Computed values

Formula & Symmetry & Method & Result \\
\hline
Mg2WRh5B2 & P4/mbm, no. 127 & r2SCAN & W 5d PDOS per atom integrated over occupied states 4.8; DOS-weighted average of E − E_F over occupied W 5d states -3.29 eV; Rh 4d PDOS per atom integrated over occupied states 8.3; DOS-weighted average of E − E_F over occupied Rh 4d states -3.41 eV; B 2p PDOS per atom integrated over occupied states 2.5; DOS-weighted average of E − E_F over occupied B 2p states -4.93 eV \\
Ag2Au3In2 & C2/m, no. 12 & r2SCAN & In 5p PDOS per atom integrated over occupied states 2.4; DOS-weighted average of E − E_F over occupied In 5p states -3.89 eV \\
TiRuRhZn & F-43m, no. 216 & r2SCAN & Ti 3d PDOS per atom integrated over occupied states 2.8; DOS-weighted average of E − E_F over occupied Ti 3d states -2.18 eV; Ru 4d PDOS per atom integrated over occupied states 7.6; DOS-weighted average of E − E_F over occupied Ru 4d states -1.88 eV; Rh 4d PDOS per atom integrated over occupied states 8.4; DOS-weighted average of E − E_F over occupied Rh 4d states -2.58 eV \\
BaRhGa2 & Pmmn, no. 59 & r2SCAN & Ga 4p PDOS per atom integrated over occupied states 2.3; DOS-weighted average of E − E_F over occupied Ga 4p states -2.88 eV \\
MoO(AsF6)F3 & P21/c, no. 14 & r2SCAN+rVV10 & Mo 4d PDOS per atom integrated over occupied states 3.1; occupied Mo 4d band center relative to the valence band maximum -3.81 eV; As 4s PDOS per atom integrated over occupied states 0.6; occupied As 4s band center relative to the valence band maximum -8.68 eV; As 4p PDOS per atom integrated over occupied states 0.9; occupied As 4p band center relative to the valence band maximum -4.84 eV \\
Nb2CoB2 & P4/mbm, no. 127 & r2SCAN & Nb 4d PDOS per atom integrated over occupied states 4.2; DOS-weighted average of E − E_F over occupied Nb 4d states -3.41 eV; Co 3d PDOS per atom integrated over occupied states 7.6; DOS-weighted average of E − E_F over occupied Co 3d states -3.21 eV; B 2p PDOS per atom integrated over occupied states 2.6; DOS-weighted average of E − E_F over occupied B 2p states -4.09 eV \\
K4LiReO6 & C2/m, no. 12 & r2SCAN & K 3p PDOS per atom integrated over occupied states 5.9; occupied K 3p band center relative to the valence band maximum -12.18 eV; Re 5d PDOS per atom integrated over occupied states 3.8; occupied Re 5d band center relative to the valence band maximum -4.39 eV; O 2p PDOS per atom integrated over occupied states 5.0; occupied O 2p band center relative to the valence band maximum -1.70 eV \\
Sr2NiCuGa2 & Ibam & r2SCAN & Ni 3d PDOS per atom integrated over occupied states 8.9; DOS-weighted average of E − E_F over occupied Ni 3d states -1.77 eV; Cu 3d PDOS per atom integrated over occupied states 9.7; DOS-weighted average of E − E_F over occupied Cu 3d states -3.30 eV; Ga 4s PDOS per atom integrated over occupied states 1.5; DOS-weighted average of E − E_F over occupied Ga 4s states -6.35 eV \\
LaMg2 & P6/mmm, no. 191 & r2SCAN & La 5d PDOS per atom integrated over occupied states 3.0; DOS-weighted average of E − E_F over occupied La 5d states -1.30 eV; La 4f PDOS per atom integrated over occupied states 0.1; DOS-weighted average of E − E_F over occupied La 4f states -0.61 eV \\
AgSn2Bi & P4/mmm & r2SCAN+rVV10 & Ag 4d PDOS per atom integrated over occupied states 9.8; DOS-weighted average of E − E_F over occupied Ag 4d states -5.17 eV; Sn 5s PDOS per atom integrated over occupied states 1.7; DOS-weighted average of E − E_F over occupied Sn 5s states -6.69 eV; Sn 5p PDOS per atom integrated over occupied states 2.5; DOS-weighted average of E − E_F over occupied Sn 5p states -3.30 eV \\
LiCr(PO4)F & P-1 & r2SCAN+U & F 2p PDOS per atom integrated over occupied states 5.6; occupied F 2p band center relative to the valence band maximum -5.41 eV \\
Ca2NpN3 & C2/m, no. 12 & r2SCAN & Np 6d PDOS per atom integrated over occupied states 1.9; DOS-weighted average of E − E_F over occupied Np 6d states -3.57 eV; Np 5f PDOS per atom integrated over occupied states 3.7; DOS-weighted average of E − E_F over occupied Np 5f states -1.77 eV; N 2p PDOS per atom integrated over occupied states 4.2; DOS-weighted average of E − E_F over occupied N 2p states -2.91 eV \\